Simulation summary

Fe8Sn (I4/mmm, No. 139)
functional: PET-OMat-S (machine-learned potential)
atomic volume: 13 Å³ per atom